DFT (r2SCAN) gives orthorhombic Sc-In-Al compound Sc3InAl [Cmcm, #63] a plasma frequency of 2.94 eV, a rms Fermi velocity of 3.30 ×10⁵ m/s, a resistivity times mean free path of 20.5 ×10⁻¹⁶ Ω m², a lowest plasma frequency of 2.45 eV, a highest plasma frequency of 3.19 eV and a resistivity times mean free path along best axis of 18.1 ×10⁻¹⁶ Ω m². DFT (r2SCAN) gives orthorhombic La-Ag-In compound La6Ag2In [Immm, #71] a plasma frequency of 1.79 eV, a rms Fermi velocity of 1.81 ×10⁵ m/s, a resistivity times mean free path of 29.8 ×10⁻¹⁶ Ω m², a lowest plasma frequency of 1.70 eV, a highest plasma frequency of 1.84 eV and a resistivity times mean free path along best axis of 28.2 ×10⁻¹⁶ Ω m². DFT (r2SCAN) predicts that orthorhombic Ce2Ir5B4 (cerium iridium boride) [Fmmm, #69] has a plasma frequency of 2.23 eV, a rms Fermi velocity of 2.27 ×10⁵ m/s, a resistivity times mean free path of 27.7 ×10⁻¹⁶ Ω m², a lowest plasma frequency of 1.51 eV, a highest plasma frequency of 3.01 eV and a resistivity times mean free path along best axis of 18.7 ×10⁻¹⁶ Ω m². DFT (r2SCAN) predicts that tetragonal Sc-Ni-Ag compound Sc2NiAg [P4/mmm, #123] has a plasma frequency of 5.43 eV, a rms Fermi velocity of 5.27 ×10⁵ m/s, a resistivity times mean free path of 9.19 ×10⁻¹⁶ Ω m², a lowest plasma frequency of 5.39 eV, a highest plasma frequency of 5.46 eV and a resistivity times mean free path along best axis of 9.16 ×10⁻¹⁶ Ω m². DFT (r2SCAN) predicts that pyrite-type IrO2 has a plasma frequency of 3.13 eV, a rms Fermi velocity of 2.77 ×10⁵ m/s, a resistivity times mean free path of 14.7 ×10⁻¹⁶ Ω m² and a spin polarisation of current of -3 %. DFT (r2SCAN) gives hexagonal CmPt2Sn [P6_3/mmc, #194] a plasma frequency of 4.35 eV, a rms Fermi velocity of 5.93 ×10⁵ m/s, a resistivity times mean free path of 16.4 ×10⁻¹⁶ Ω m², a lowest plasma frequency of 3.25 eV, a highest plasma frequency of 4.81 eV and a resistivity times mean free path along best axis of 13.7 ×10⁻¹⁶ Ω m². DFT (r2SCAN) gives La5Cu2Bi [I4/mcm] a plasma frequency of 2.15 eV, a rms Fermi velocity of 2.47 ×10⁵ m/s, a resistivity times mean free path of 28.0 ×10⁻¹⁶ Ω m², a lowest plasma frequency of 2.12 eV, a highest plasma frequency of 2.16 eV and a resistivity times mean free path along best axis of 27.9 ×10⁻¹⁶ Ω m². DFT (r2SCAN) predicts that orthorhombic Ti-Pd-Au compound TiPd6Au2 [Fmmm, #69] has a plasma frequency of 4.85 eV, a rms Fermi velocity of 5.76 ×10⁵ m/s, a resistivity times mean free path of 13.0 ×10⁻¹⁶ Ω m², a lowest plasma frequency of 4.30 eV, a highest plasma frequency of 5.22 eV and a resistivity times mean free path along best axis of 11.4 ×10⁻¹⁶ Ω m². r²SCAN+rVV10 predicts that rhombohedral Ca3Y3MgTe8 (calcium yttrium magnesium telluride) [R-3m, #166] has a plasma frequency of 2.32 eV, a rms Fermi velocity of 5.35 ×10⁵ m/s, a resistivity times mean free path of 49.1 ×10⁻¹⁶ Ω m², a lowest plasma frequency of 2.20 eV, a highest plasma frequency of 2.38 eV and a resistivity times mean free path along best axis of 47.4 ×10⁻¹⁶ Ω m². DFT (r2SCAN) gives orthorhombic GdIr2B2 (gadolinium iridium boride) [Fddd, #70] a plasma frequency of 3.90 eV, a rms Fermi velocity of 4.29 ×10⁵ m/s, a resistivity times mean free path of 15.6 ×10⁻¹⁶ Ω m², a lowest plasma frequency of 3.12 eV, a highest plasma frequency of 4.91 eV and a resistivity times mean free path along best axis of 10.1 ×10⁻¹⁶ Ω m². DFT (r2SCAN) predicts that orthorhombic Co-Ni-Ga compound CoNiGa2 [Cmcm, #63] has a plasma frequency of 6.13 eV, a rms Fermi velocity of 8.54 ×10⁵ m/s, a resistivity times mean free path of 11.8 ×10⁻¹⁶ Ω m², a lowest plasma frequency of 6.07 eV, a highest plasma frequency of 6.20 eV and a resistivity times mean free path along best axis of 11.5 ×10⁻¹⁶ Ω m². DFT (r2SCAN) gives ZnIn2Ga9 [P4/mmm] a plasma frequency of 8.29 eV, a rms Fermi velocity of 11.6 ×10⁵ m/s, a resistivity times mean free path of 8.79 ×10⁻¹⁶ Ω m², a lowest plasma frequency of 5.64 eV, a highest plasma frequency of 9.34 eV and a resistivity times mean free path along best axis of 7.10 ×10⁻¹⁶ Ω m².